Computed values

Formula	Space group	Method	Remark	Unit cell volume [Å³]	Number of formula units Z	Volume per atom [Å³]
V3TeSe5	Cm	r²SCAN+D3(BJ)	doubtful: a missing or small moment may come from starting with too little spin, or none	365.3	2	20.29